rhombohedral CsBi(SeO4)2 in R-3, #148
functional: r2SCAN
electron band mass: 0.70 m_e

tetragonal Li4UO5 in I4/m, #87
functional: r2SCAN
Li root mean square displacement (1D RMSD) at 0 K: 0.091 Å
U root mean square displacement (1D RMSD) at 0 K: 0.026 Å
O root mean square displacement (1D RMSD) at 0 K: 0.061 Å